Formula, Symmetry, Theory, Result
CdZnSnGeO₆, R3, MACE-MPA-0 (machine-learned potential), cell volume (hexagonal axes) 356.2 Å³; number of formula units Z 3
Ti₂Ge₃O₁₀, Cm, r2SCAN, unit-cell volume 586.2 Å³; number of atoms in the cell 60
Mg4ZnS5, R-3m, r2SCAN+D4, "volume of the unit cell (hexagonal axes, 30 atoms) 511.5 Å³"
KNa₂VO₈, I-42m, LDA+U, unit cell volume 282.3 Å³; number of formula units Z 2
Co₄NiGa₅, P4/m, r2SCAN, unit-cell volume (Z = 1) 117.8 Å³
Ru₇Co, Fm-3m, r2SCAN, volume of the conventional unit cell 421.3 Å³; number of formula units Z 4
Mn₄AuGaC₂, P-6m2, r2SCAN, unit cell volume (Z = 1) 94.32 Å³
Cs₁₂Rb₃Au₄, Im-3m, r2SCAN, volume of the conventional unit cell 3148 Å³; number of atoms in the cell 38; volume per atom 82.85 Å³
SrCu2SiSe4, I-42m, MACE-MPA-0 (machine-learned potential), cell volume 367.0 Å³; number of formula units Z 2
Au₃AsTe₄, I-42m, vdW-DF-cx, unit cell volume 485.5 Å³; number of atoms in the cell 16; volume per atom 30.34 Å³
ilmenite-type zinc metasilicate, R-3, r2SCAN, cell volume (hexagonal axes) 268.8 Å³; number of formula units Z 6
RuSi, Fm-3m, PET-OMat-S (machine-learned potential), cell volume (Z = 4) 116.8 Å³